Zr5Si3B (P63/mcm, No. 193) by DFT (r2SCAN) → enthalpy of formation -0.87 eV per atom